Simulation summary

| formula | space group | method | result |
|---|---|---|---|
| NbSrNO₂ | #108 | hybrid DFT (HSE06) | unit-cell volume (Z = 4) 267.2 Å³ |
| AgCuSc2S4 | I-4 | DFT-PBEsol | conventional cell volume (Z = 2) 346.0 Å³ |
| Ti₃Ag₂Ga intermetallic | #123 | r2SCAN+SOC | unit cell volume 97.95 Å³; number of atoms in the cell 6 |
| barium chlorite (Ba(ClO₂)₂) | #44 | DFT (r2SCAN) | cell volume V 260.5 Å³; number of formula units Z 2 |